Computed values

compound & symmetry & system & method & result \\
\hline
NaLiO2 & P63/mmc & - & SevenNet-0 (machine-learned potential) & bulk modulus B 46 GPa \\
C15H16FeO2 & P2_1, #4 & - & r2SCAN+rVV10 shifted to the HSE06 gap & threshold energy for direct absorption of 1 per micrometer 5.02 eV; calculated absorption edge offset above Eg 0.10 eV; threshold energy for direct absorption of 10 per micrometer 6.61 eV; 589 nm absorption coefficient due to k-conserving transitions 0.00 per μm; ideal solar cell efficiency for a 0.5 μm thick absorber with direct absorption only 0.0 % \\
Y3BiO7 & Cmcm, #63 & electron transport & r2SCAN + spin-orbit coupling & maximum S²σ/τ at 300 K 3.2 ×10¹⁰ W/(m K² s); maximum S²σ/τ at 600 K 8.3 ×10¹⁰ W/(m K² s); maximum S²σ/τ at 900 K 13 ×10¹⁰ W/(m K² s) \\
RuAl6 & Cmcm, #63 & inner-shell 2p3/2 electrons of Al atoms & DFT-HSE06 & BE relative to EF 73.09 eV \\
RbCdBrCl2 & P4/mmm, #123 & - & r2SCAN+rVV10 & occupation n_4p per Rb atom 6.0; rubidium 4p band centre (filled states only, valence band top at zero) -9.17 eV; occupation n_4d per Cd atom 10; cadmium 4d band centre (filled states only, valence band top at zero) -7.05 eV; occupation n_4p per Br atom 5.7; bromine 4p band centre (filled states only, valence band top at zero) -1.18 eV \\
MgCd2S2Te & P3m1 & at 3 GPa & DFT-HSE06 & lattice parameter along the a axis 4.188 Å; cell parameter along the c axis 10.37 Å; crystal density 4.649 g/cm3; avg. NN distance rNN 2.537 Å; shortest Te–neighbor distance in the first coordination shell 2.719 Å; maximum first-shell bond length around tellurium 2.739 Å \\
ScHfRuRh & F-43m, #216 & (110)-oriented surface & DFT-r2SCAN & work function 4.16 eV \\
Y2Ni2Pt5Ga & P4/mbm, #127 & - & DFT-r2SCAN & electric field gradient Vzz at Y -4.09 ×10²¹ V/m²; asymmetry parameter of the electric field gradient at Y 0.63; electric field gradient Vzz at Ni 2.95 ×10²¹ V/m²; magnitude of the Ni quadrupole coupling constant 11.6 MHz; highest Ni NQR frequency 5.84 MHz \\